Calculated properties

monoclinic Mn3O4F2 (No. 14) by HSE06 hybrid DFT -> calculated E_g (one spin channel) 4.56 eV